First-principles data

rhombohedral Cu7 Na3 S7 (R3m) by r²SCAN → volume of the conventional unit cell (hexagonal axes) 878.7 Å³, number of formula units Z 3, volume per atom 17.23 Å³
monoclinic Cu2 Ge1 O4 Sn1 (Cm) by LDA (remark: doubtful: it relaxed to a cell whose proportions differ from the given one's by over 8%) → unit cell volume 218.9 Å³, number of atoms in the cell 16
tetragonal Ge (P43212) by GFN1-xTB (tight binding) → conventional cell volume (12 atoms) 268.6 Å³
cubic Hf3 Te1 (Pm-3m) by r2SCAN+SOC → volume of the unit cell 84.96 Å³, number of formula units Z 1
Fe3Au (Pm-3m) by r²SCAN → unit cell volume (Z = 1) 54.89 Å³, volume per atom 13.72 Å³
tetragonal Ir2 Pb1 Y5 (I4/mcm) by r²SCAN → unit-cell volume 827.8 Å³, number of formula units Z 4
tetragonal Al2 Ga1 Sb4 Sc1 (P4/mmm) by r²SCAN → volume of the unit cell 194.6 Å³, number of formula units Z 1
TiSeS (F-43m) by r2SCAN+rVV10 → volume of the unit cell (48 atoms) 996.5 Å³, volume per atom 20.76 Å³